First-principles data

* triclinic C₁₂H₁₀Cl₂CdN₂O₄ in No. 2: SevenNet-0+D3(BJ) (machine-learned potential) lowest optical-branch frequency at the BZ center (negative for an imaginary mode) 16.03 cm-1
* TiGeTe6 in C2/m, Sb on Te's site, site 4i at 0.09 0 0.12, in the growth that favours it most: r2SCAN+rVV10 with HSE06 band edges (remark: further charges may be stable) energy of formation for net charge +1 with the electron chemical potential at the VBM 0.33 eV, energy of formation for net charge -1 with the electron chemical potential at the VBM 0.73 eV